DFT results

tetragonal Cu<sub>2</sub>CdSiSe<sub>4</sub> (#121) by DFT (r2SCAN) → unit cell volume 358.1 Å³, number of atoms in the cell 16, volume per atom 22.38 Å³